DFT results

Ir3RhCo6 (P3m1) by HSEsol => density of states within about 0.2 eV of the Fermi level 0.400 states/eV per atom, spin polarisation near the Fermi level -7.08 %, largest spin moment on one atom 2.260 μB
TiZnSn intermetallic (P63/mmc), at the lattice parameters of TiZnAl by PBEsol => density of states within about 0.2 eV of the Fermi level 1.022 states/eV per atom, elastic constant C11 228.5 GPa, elastic constant C12 252.8 GPa, elastic constant C13 147.4 GPa, elastic constant C33 215.0 GPa, elastic constant C44 93.90 GPa
HfAuIn intermetallic (Cmcm), (0 0 1)-oriented surface, d_slab = 8.4 Å by r2SCAN => density of states within about 0.2 eV of the Fermi level 0.462 states/eV per atom
RhSi2 (Fm-3m) by HISS => density of states within about 0.2 eV of the Fermi level 0.270 states/eV per atom, mean Fermi velocity 10.51 10⁵ m/s, shear modulus (Hill average) 14.38 GPa, Young's modulus (Hill average) 42.07 GPa, elastic constant C11 196.2 GPa, elastic constant C12 186.0 GPa
gold silver antimonide (Au5Ag4Sb) (P3m1), P = 4 GPa by SOGGA => density of states within about 0.2 eV of the Fermi level 0.267 states/eV per atom
Nb2V3Fe intermetallic (R-3m), (0001) plane strained biaxially by +1.6%, remaining dimensions unchanged by SCAN+rVV10 (remark: doubtful: the average over energy may be far from the value at the Fermi level itself, and can even change the other way) => density of states within about 0.2 eV of the Fermi level 0.853 states/eV per atom
CoRh intermetallic (Pnma) by MS-B86bl => density of states within about 0.2 eV of the Fermi level 1.205 states/eV per atom, spin polarisation near the Fermi level 14.64 %, largest spin moment on one atom 1.948 μB
TaNiAgAl intermetallic (F-43m) by vdW-DF3-opt1 => density of states within about 0.2 eV of the Fermi level 0.596 states/eV per atom, mean Fermi velocity 3.057 10⁵ m/s
V4CN (C2/m), at the lattice parameters of Ta4CN by MS-PBEl => density of states within about 0.2 eV of the Fermi level 0.773 states/eV per atom
yttrium aluminum tin carbide (Y6AlSnC2) (Fm-3m) by PBEsol => density of states within about 0.2 eV of the Fermi level 0.301 states/eV per atom, shear modulus (Hill average) 69.28 GPa, Young's modulus (Hill average) 164.3 GPa, elastic constant C11 195.5 GPa, elastic constant C12 33.15 GPa, elastic constant C44 62.32 GPa
Sr2In3Bi2 intermetallic (C2/m), (1 1 0)-oriented surface, d_slab = 9.5 Å by r2SCAN => density of states within about 0.2 eV of the Fermi level 0.405 states/eV per atom
ZrHf3Al2C2 (P3m1), on the lattice of ZrNb3Al2C2 by r2SCAN+rVV10 => density of states within about 0.2 eV of the Fermi level 0.327 states/eV per atom